With DFT (r2SCAN), we obtain for orthorhombic ScAg₂Au (Pmmn) a Vzz(Sc) of 1.05 ×10²¹ V/m², an asymmetry parameter η of the Sc EFG tensor of 0.74, a magnitude of CQ(Sc) of 5.60 MHz, a max. NQR freq. (Sc) of 1.13 MHz and a Vzz(Ag) of 0.86 ×10²¹ V/m².
With DFT (r2SCAN), we obtain for ruthenium-99 Mössbauer spectra of monoclinic CaRu₂B₂ (C2/c) an isomeric shift of ruthenium referred to Ru metal of -0.14 mm/s, a Ru quadrupole coupling constant of -0.70 mm/s, a Vzz(Ru) of -9.06 ×10²¹ V/m² and an asymmetry parameter η of the Ru EFG tensor of 0.67.
With DFT (PBEsol), we obtain for a neutral vacant arsenic site (Va(As)) in tetragonal RuAsO₄ (I4₁md) (24-atom cell, from the pure elements) an E_f of 2.68 eV.
With optB88-vdW, we obtain for rhombohedral Nb₂CuC (R3̄m) a density of states within about 0.2 eV of the Fermi energy of 0.631 states/eV per atom and a Fermi-surface average of vF of 3.655 10⁵ m/s.